First-principles data

compound  symmetry  case  functional  electron-phonon resistivity at 300 K [μΩ-cm]  experiment
YCoGe2  Cmcm  -  r2SCAN  21.0  -
SrY2Se3  P-3m1  -  r2SCAN  74.0  -
LiZrIn6  P4/mmm  -  PBEsol  25.5  -
MnP-type NiSi  -  +2.25% [010] uniaxial strain, lateral dimensions fixed  r2SCAN  9.2  unstrained NiSi (Pnma): resistivity = 10.5 μΩ cm (298 K)